Computed values

formula  space group  functional  remark  result
PmRhH6  R-3m  DFT (r2SCAN)  4f levels left out  energy above hull (E_hull) 0.0 meV/atom; ρ 6.06 g/cm³
LiAuGa2S4  I-4  DFT (r2SCAN)  -  energy above hull (E_hull) 46 meV/atom; energy of cohesion 3.64 eV/atom; ρ 4.77 g/cm³; heat of formation with spin-orbit effects included -0.822 eV/atom
Cs4Fe2O5  C2/c  r2SCAN+U  -  energy above hull (E_hull) 0.0 meV/atom; ρ 4.83 g/cm³
Ba2ScPaS6  P21/c  r2SCAN+rVV10  -  energy above hull (E_hull) 0.0 meV/atom; energy of cohesion 5.67 eV/atom; ρ 4.74 g/cm³; heat of formation with spin-orbit effects included -2.279 eV/atom
TlBi2GaO6  R3  DFT (r2SCAN)  -  energy above hull (E_hull) 70 meV/atom; energy of cohesion 3.95 eV/atom; ρ 9.42 g/cm³; heat of formation with spin-orbit effects included -1.196 eV/atom
Lu3SCl7  P3m1  r2SCAN+rVV10  -  energy above hull (E_hull) 36 meV/atom; energy of cohesion 4.91 eV/atom; ρ 4.48 g/cm³
K6OI2Cl2  C2/m  r2SCAN+rVV10  -  energy above hull (E_hull) 63 meV/atom; energy of cohesion 3.01 eV/atom; ρ 2.42 g/cm³; heat of formation with spin-orbit effects included -1.735 eV/atom
CoAsTe  P213  DFT (r2SCAN)  -  energy above hull (E_hull) 33 meV/atom; energy of cohesion 3.48 eV/atom; ρ 8.08 g/cm³; heat of formation with spin-orbit effects included -0.184 eV/atom
ZnMnBr4  R-3m  r2SCAN+U+rVV10  -  energy above hull (E_hull) 25 meV/atom; ρ 4.71 g/cm³
Rb2PbGeBr6  P21/c  r2SCAN+rVV10  -  energy above hull (E_hull) 27 meV/atom; energy of cohesion 3.07 eV/atom; ρ 4.48 g/cm³; heat of formation with spin-orbit effects included -1.271 eV/atom
Pb2PtO6  Pnnm  DFT (r2SCAN)  -  energy above hull (E_hull) 18 meV/atom; energy of cohesion 4.02 eV/atom; ρ 9.39 g/cm³; heat of formation with spin-orbit effects included -0.828 eV/atom
Mn5(AsO4)3Cl  P63/m  r2SCAN+U  -  energy above hull (E_hull) 3 meV/atom; ρ 4.56 g/cm³
Na3ReO4(OH)2  P21/m  DFT (r2SCAN)  -  energy above hull (E_hull) 0.0 meV/atom; energy of cohesion 4.44 eV/atom; ρ 4.25 g/cm³; heat of formation with spin-orbit effects included -1.727 eV/atom
NaCuPO4  P21/c  DFT (r2SCAN)  -  energy above hull (E_hull) 0.0 meV/atom; energy of cohesion 4.79 eV/atom; ρ 3.93 g/cm³
Rb3Ag(PO4)2  P-1  DFT (r2SCAN)  -  energy above hull (E_hull) 0.0 meV/atom; energy of cohesion 4.50 eV/atom; ρ 3.66 g/cm³
LiCa2AtO6  R-3  DFT (r2SCAN)  -  energy above hull (E_hull) 39 meV/atom; ρ 5.19 g/cm³; heat of formation with spin-orbit effects included -1.738 eV/atom
C11H9F3N4O2  P-1  r2SCAN+rVV10  -  energy above hull (E_hull) 373 meV/atom; energy of cohesion 4.90 eV/atom; ρ 1.73 g/cm³
La2ZnSnO6  R-3  DFT (r2SCAN)  -  energy above hull (E_hull) 38 meV/atom; energy of cohesion 5.72 eV/atom; ρ 7.10 g/cm³; heat of formation with spin-orbit effects included -2.755 eV/atom
BaSnP2  C2/c  r2SCAN+rVV10  -  energy above hull (E_hull) 21 meV/atom; energy of cohesion 3.95 eV/atom; ρ 4.57 g/cm³; heat of formation with spin-orbit effects included -0.750 eV/atom
Li4Ni3Co3Sn2O16  Cm  r2SCAN+U  -  energy above hull (E_hull) 44 meV/atom; ρ 5.41 g/cm³; heat of formation with spin-orbit effects included -1.510 eV/atom
Tl3BiS3  P21/m  r2SCAN+rVV10  -  energy above hull (E_hull) 7 meV/atom; energy of cohesion 3.16 eV/atom; ρ 7.58 g/cm³; heat of formation with spin-orbit effects included -0.368 eV/atom
CuFe2(AsO4)2(OH)2  P-1  r2SCAN+U  -  energy above hull (E_hull) 0.0 meV/atom; ρ 4.34 g/cm³
K5I4Cl  Immm  r2SCAN+rVV10  -  energy above hull (E_hull) 17 meV/atom; energy of cohesion 2.97 eV/atom; ρ 3.04 g/cm³; heat of formation with spin-orbit effects included -1.784 eV/atom
CsHg5Br11  C2/m  r2SCAN+rVV10  -  energy above hull (E_hull) 0.0 meV/atom; energy of cohesion 1.96 eV/atom; ρ 6.11 g/cm³; heat of formation with spin-orbit effects included -0.730 eV/atom